GaYO₃ (0 0 1) (C2/c, No. 15) (top layer O, then O and O) was studied in r2SCAN, where its filled surface states above valence top equals 0.26 eV, its empty surface states below conduction bottom equals 0.19 eV and its tensile surface stress averaged over directions equals 2.6 N/m.
RhInSr₂O₆ (Fm3̄m, No. 225) was studied in r2SCAN, where its field gradient Vzz (Sr) equals 0.00 ×10²¹ V/m², its field gradient Vzz (In) equals 0.00 ×10²¹ V/m², its field gradient Vzz (Rh) equals 0.00 ×10²¹ V/m², its field gradient Vzz (O) equals 10.2 ×10²¹ V/m², its field gradient's asymmetry (O) equals 0.00 and its quadrupole coupling size (O) equals 6.33 MHz.
PdAg₄F₅ (I4/m, No. 87) was studied in r2SCAN, where its log moment slope with log volume equals -0.74 and its hydrostatic bulk modulus equals 54.6 GPa.
A sheet of Pd₂Se₃ (Cmcm, No. 63) (2 layers) was studied in PET-OMAD-S+D3(BJ) (machine-learned potential), where its cleavage energy equals 0.74 J/m².
TiBa₂OF₆ (Cc, No. 9) was studied in r2SCAN (remark: signs depend on the cell's orientation), where its Pockels coefficient (r42) equals 2.28 pm/V, its Pockels coefficient (r23) equals 2.20 pm/V, its Pockels coefficient (r21) equals -2.00 pm/V and its Pockels coefficient (r62) equals -1.63 pm/V.
Within HSE06, AuCaSrSb (F4̄3m, No. 216) (+1.5% uniaxial strain along [100], other dimensions held) (remark: without LO-TO splitting) is found to have a highest zone-center phonon of 148 cm⁻¹.
A random alloy of BPAs (89.2% As) (F4̄3m, No. 216) was studied in r2SCAN, where its formation energy equals -0.14 eV per atom.
Within r2SCAN, Hf₂ON₂ (P1, No. 1) is found to have a hole mass (at 4° from [101]) of 1.1 m_e, a hole mass (at 11° from [011]) of 2.8 m_e and a hole mass (at 11° from [110]) of 5.0 m_e.